| compound | space group | case | functional | remark | net magnetic moment [μB/atom] |
|---|---|---|---|---|---|
| SrOBr$_{2}$ | R3m, No. 160 | - | DFT (r2SCAN) | - | 0.00 |
| YAgS$_{2}$ | I4$_{1}$md, No. 109 | - | r2SCAN+rVV10 | - | 0.00 |
| RbNaZnO2 | C2/c | - | DFT (r2SCAN) | - | 0.00 |
| RbLiY2O4 | P2/m | - | DFT (r2SCAN) | - | 0.00 |
| CsBaI$_{3}$ | R$\bar{3}$, No. 148 | - | DFT-PBE | - | 0.00 |
| AgPb3 | Pm-3m | - | DFT (r2SCAN) | - | 0.00 |
| LiLaRuH$_{6}$ | F$\bar{4}$3m, No. 216 | - | DFT-PBE | - | 0.00 |
| Li2MgMnF6 | R3 | - | r2SCAN+U | the magnetic order is undecided | 0.50 |
| Mn$_{2}$OSe | P4/mmm, No. 123 | - | r2SCAN+rVV10 | - | 0.00 |
| CeRe$_{2}$SiC | Cmcm, No. 63 | - | DFT (r2SCAN) | - | 0.00 |
| KCrSnS$_{4}$ | Pm, No. 6 | - | r2SCAN+rVV10 | - | 0.00 |
| Fe$_{2}$Mo | P6$_{3}$/mmc, No. 194 | (10$\bar{1}$0) biaxial strain, ε = +2% | DFT-PBEsol | doubtful | 0.41 |
| U$_{3}$Zr$_{2}$Ir$_{15}$ | P4/mmm, No. 123 | - | DFT (r2SCAN) | - | 0.00 |
| LiNiFeCl$_{6}$ | Pnn2, No. 34 | - | r2SCAN+U | - | 0.00 |
| ZnInGaSe$_{4}$ | R3m, No. 160 | - | DFT (r2SCAN) | - | 0.00 |
| Na$_{2}$Al$_{2}$Ti$_{2}$O$_{7}$ | P1, No. 1 | - | r2SCAN+U | - | 0.15 |
| KBeSb | P6$_{3}$/mmc, No. 194 | - | DFT (r2SCAN) | - | 0.00 |
| Cs$_{2}$GeF$_{6}$ | P$\bar{3}$m1, No. 164 | - | DFT (r2SCAN) | - | 0.00 |
| antiperovskite Sc3InC | Pm-3m | - | DFT-PBEsol | - | 0.00 |
| HfPt$_{2}$ | P6$_{3}$/mmc, No. 194 | - | DFT-PBE | - | 0.00 |
| Rb$_{2}$NaCrF$_{5}$ | P4/mmm, No. 123 | - | hybrid DFT (HSE06) | - | 0.00 |
| Hf$_{3}$Zr$_{3}$CoIn$_{2}$ | P$\bar{6}$2m, No. 189 | - | DFT (r2SCAN) | the magnetic order is undecided | 0.10 |
| K$_{3}$CoF$_{6}$ | Cmmm, No. 65 | - | r2SCAN+U | - | 0.00 |
| Cr$_{2}$VF$_{6}$ | P4$_{2}$/mnm, No. 136 | - | r2SCAN+U+rVV10 | the magnetic order is undecided | 0.33 |
| anti-CdI2-type Ag$_{2}$O | - | - | DFT (r2SCAN) | the magnetic order is undecided | 0.12 |
| Li$_{2}$La$_{2}$CS$_{2}$ | R$\bar{3}$m, No. 166 | - | DFT-PBE | - | 0.00 |
| SeO$_{2}$ | Ama2, No. 40 | - | r2SCAN+rVV10 | - | 0.00 |
| PbCN$_{2}$ | C2/m, No. 12 | - | r2SCAN+rVV10 | - | 0.00 |
| Sr(OH)Cl·H$_{2}$O | Cm, No. 8 | - | r2SCAN+rVV10 | - | 0.00 |
| ScNbO$_{3}$ | Imm2, No. 44 | - | DFT (r2SCAN) | - | 0.00 |
| BeSnF$_{4}$ | P2$_{1}$/m, No. 11 | - | r2SCAN+rVV10 | - | 0.00 |
| CsZnSb$_{2}$ | P2$_{1}$/c, No. 14 | - | DFT (r2SCAN) | - | 0.00 |